compound; space group; theory; softest optical mode frequency at q = 0 (negative if unstable) [cm-1]
TaV₃; Fm3̄m, cubic; r2SCAN; 172.1